With HSE06, we obtain for Ba4 Bi1 O2 P2 Sb1 Zn4 (P1, triclinic) (remark: doubtful: it includes the strain energy of another functional's geometry) an energy of mixing from Ba2Zn2PSbO and Ba2Zn2PBiO in the Cm structure of 0.393 meV/atom.